Computed values

compound  symmetry  case  functional  result  expt.
Sc3Au  Immm  -  r2SCAN  unscreened Drude plasma energy 3.49 eV; lowest bare plasma energy over all polarisations 2.46 eV; lowest plasmon excitation energy 12.53 eV; plasmonic quality factor −ε1/ε2 at 633 nm 0.18; absorptance averaged over the solar spectrum in the opaque limit 43 %; luminous transmittance of a 10 nm thick film 33 %  -
LiErSe2  R-3m  -  r2SCAN shifted to the HSE06 gap  RI (long-wavelength limit) 2.45; ε_inf 5.99; RI at 589 nm 2.60; Δn (long-wavelength limit) 0.106; double refraction for 589 nm light 0.143; E_onset (direct absorption, α = 1/μm) 3.73 eV  -
stannite-type Cu2CdSnS4  -  N(S) defect  r2SCAN with HSE06 band edges  trap level Et − Ev (−1/0) 0.09 eV; trap depth Ec − Et (−1/0) 0.97 eV  -
Cs2KZn2F7  I4/mmm  -  r2SCAN shifted to the HSE06 gap  E_onset (direct absorption, α = 1/μm) 7.84 eV; calculated excess of the optical onset over the energy gap 1.18 eV; E_onset (direct absorption, α = 10/μm) 8.19 eV; α_direct at λ = 589 nm 0.00 per μm; limiting efficiency of a 0.5-micrometre-thick solar cell based on the direct absorption spectrum 0.0 %  -
NiAs-type BaO  P63/mmc  (11-20) in-plane biaxial strain of -3%  r2SCAN  calculated energy band gap 2.85 eV  unstrained BaO (rocksalt, Fm-3m): band gap = 4.0 eV
M'-GdTaO4(010) deposited on zircon-type HfSiO4(110)  -  -  r2SCAN+rVV10  ideal work of separation 1.26 J/m^2; shortest film–substrate distance 2.05 Å; interface dipole Δ -0.47 eV  -
Ca3SiO4Br2  P-1  -  r2SCAN  stiffness matrix element C45 0.0 GPa; stiffness matrix element C46 -3.3 GPa; stiffness matrix element C56 0.2 GPa  -
Sm2ZrS5  Pnma  at 300 K  r2SCAN  frequency at 50% cumulative lattice thermal conductivity for 100 nm grains 54 cm-1; frequency at 90% cumulative lattice thermal conductivity for 100 nm grains 150 cm-1  -
Fm-3m NaI(100) on I-43m Ca4Al6O13(100)  -  -  r2SCAN+rVV10 with HSE06 band edges  Ev(NaI) - Ev(Ca4Al6O13) 1.35 eV; Ec(NaI) - Ec(Ca4Al6O13) 0.219 eV  -
CsH  Cmcm  -  r2SCAN+rVV10 shifted to the HSE06 gap  E_onset (direct absorption, α = 1/μm) 3.59 eV; calculated excess of the optical onset over the energy gap 0.13 eV; E_onset (direct absorption, α = 10/μm) 4.08 eV; α_direct at λ = 589 nm 0.00 per μm; limiting efficiency of a 0.5-micrometre-thick solar cell based on the direct absorption spectrum 0.9 %  -
RbReCl6  R-3  -  r2SCAN+rVV10  mean Bader effective charge QB of Rb 0.89 e; mean Bader effective charge QB of Re 1.99 e; mean Bader effective charge QB of Cl -0.48 e  -
Chevrel-phase TbMo6S8  -  -  r2SCAN  unscreened Drude plasma energy 1.47 eV; lowest bare plasma energy over all polarisations 1.00 eV; lowest plasmon excitation energy 21.62 eV; absorptance averaged over the solar spectrum in the opaque limit 60 %; luminous transmittance of a 10 nm thick film 25 %; hyperbolic window width 0.00 eV  -